Calculated properties

Compound & Symmetry & Functional & Result \\
\hline
WTaAl2 & Cmmm & BEEF-vdW & unit cell volume 129.2 Å³; number of formula units Z 2 \\
CuBr2 & #123 & LDA & unit cell volume (3 atoms) 82.18 Å³ \\
FeGa2Si & #194 & HSE06 & unit cell volume 106.3 Å³; number of formula units Z 2 \\
Pd4Ni & #12 & r2SCAN & unit cell volume (10 atoms) 142.8 Å³; volume per atom 14.28 Å³ \\